Computed values

ZrWS3Te (No. 156) / vdW-DF2 / unit-cell volume (Z = 1) 150.1 Å³
ZrRu2O5 (No. 62) / r2SCAN / unit-cell volume (32 atoms) 334.4 Å³
Sn2Ge5Si (No. 25) / PBEsol / cell volume 202.0 Å³ / number of atoms in the cell 8 / volume per atom 25.26 Å³
MgO / r2SCAN (remark: doubtful) / volume of the unit cell (Z = 4) 73.82 Å³ / volume per atom 9.227 Å³
Sc5Ga3 (No. 12) / r2SCAN / unit-cell volume (Z = 4) 667.5 Å³
Pb2GeSn (P3m1) / PBEsol / cell volume V (8 atoms) 277.9 Å³
CaV2O6 (No. 12) / LDA / unit cell volume 208.9 Å³ / number of atoms in the cell 18
Li2ScGaTe4 (No. 82) / r2SCAN+D3(BJ)-ATM / volume of the conventional unit cell 503.1 Å³ / number of formula units Z 2
ThCoSn (No. 129) / r2SCAN / volume of the unit cell (Z = 2) 140.3 Å³
Ba2Cu2Cd2S5 (No. 12) / SevenNet-0 (machine-learned potential) / unit cell volume (22 atoms) 521.4 Å³
LaZn3Ge (No. 42) / r2SCAN / conventional cell volume 385.4 Å³ / number of formula units Z 4
ZrNbSb (I4/mmm) / r2SCAN / volume of the unit cell 254.4 Å³ / number of formula units Z 4 / volume per atom 21.20 Å³
AgI (P63cm) / r2SCAN+rVV10 / unit cell volume (12 atoms) 393.4 Å³
Cs5Ag2Cl4 (No. 139) / vdW-DF3-opt2 / volume of the unit cell 726.0 Å³ / number of formula units Z 2 / volume per atom 33.00 Å³
TiNi8Ga3 (No. 71) / r2SCAN / unit cell volume (24 atoms) 275.5 Å³
ReMo3S8 (Imm2) / optB88-vdW / volume of the unit cell (Z = 2) 442.2 Å³
Co2FeSnO6 (No. 146) / r2SCAN+U / unit-cell volume (hexagonal axes, 30 atoms) 309.6 Å³
Cs2CdSe2 (No. 72) / r2SCAN / volume of the unit cell (20 atoms) 781.3 Å³ / volume per atom 39.06 Å³
MgHg2Se2Te (No. 8) / PET-OMat-S (machine-learned potential) / volume of the unit cell (Z = 2) 377.5 Å³
PNH2Br3 (No. 2) / r2SCAN+D4 / cell volume 290.8 Å³ / number of formula units Z 2
KOH (No. 129) / r2SCAN / volume of the unit cell (6 atoms) 80.94 Å³
Li2SrPbCl6 (No. 146) / r2SCAN+rVV10 / cell volume (hexagonal axes) 709.2 Å³ / number of formula units Z 3
AmOBr (No. 129) / r2SCAN / unit-cell volume 130.2 Å³ / number of formula units Z 2
NiSn (No. 221) / HISS / cell volume V (2 atoms) 30.90 Å³
LiNbO3 (No. 14) / PBEsol / unit-cell volume (Z = 8) 478.1 Å³
ZrMoN2 (No. 187) / PBE / unit cell volume 51.55 Å³ / number of atoms in the cell 4
Ti3CuP2 (No. 26) / r2SCAN / volume of the unit cell (Z = 2) 167.6 Å³ / volume per atom 13.97 Å³
RbBa2PCl2 (No. 194) / r2SCAN+rVV10 / conventional cell volume 421.3 Å³ / number of atoms in the cell 12 / volume per atom 35.11 Å³
NbTaC2 (No. 123) / SevenNet-l3i5 (machine-learned potential) / cell volume V 45.34 Å³ / number of formula units Z 1 / volume per atom 11.33 Å³
EuAgO2 (No. 166) / PBE / volume of the conventional unit cell (hexagonal axes) 215.2 Å³ / number of formula units Z 3
KS (No. 189) / PET-OMat-S (machine-learned potential) / volume of the conventional unit cell 377.7 Å³ / number of atoms in the cell 12
MnCrO4 (No. 13) / r2SCANh / volume of the conventional unit cell 109.0 Å³ / number of formula units Z 2